Calculated properties

Compound; Symmetry; Theory; Result
rhombohedral Ni3S2; -; HISS; "unit cell volume (hexagonal axes) 194.9 Å³; number of formula units Z 3; volume per atom 12.99 Å³"
AsRuO3; No. 160; r2SCAN; "volume of the conventional unit cell (hexagonal axes, Z = 3) 199.4 Å³; volume per atom 13.30 Å³"
Na2TeCl4Br2; I4/mmm; r2SCAN; unit cell volume (Z = 2) 529.7 Å³
Zr3STe5; No. 156; LDA; "volume of the conventional unit cell (Z = 1) 236.8 Å³; volume per atom 26.31 Å³"
GeNbO4; No. 33; r2SCAN; "unit cell volume 567.4 Å³; number of formula units Z 8; volume per atom 11.82 Å³"
Zr2SnO5; No. 29; HSE06; "volume of the conventional unit cell 413.4 Å³; number of formula units Z 4"
NiCu5; No. 10; EAM (force field); unit cell volume (6 atoms) 70.09 Å³
La2MgNbO6; R-3; r2SCAN; "conventional cell volume (hexagonal axes) 382.5 Å³; number of atoms in the cell 30"
ordered Ge0.1Si0.9; No. 119; PBEsol; "volume of the conventional unit cell 405.2 Å³; number of atoms in the cell 20"
ordered CdTe0.25Se0.25S0.5; No. 8; r2SCAN; "volume of the unit cell 457.2 Å³; number of atoms in the cell 16"
wurtzite CuCl; P63mc; PET-OMAD-S+D3(BJ) (machine-learned potential); "conventional cell volume 71.37 Å³; number of atoms in the cell 4; volume per atom 17.84 Å³"
ordered Hf0.5Ti0.5O2; No. 115; SevenNet-l3i5 (machine-learned potential); cell volume V (6 atoms) 64.03 Å³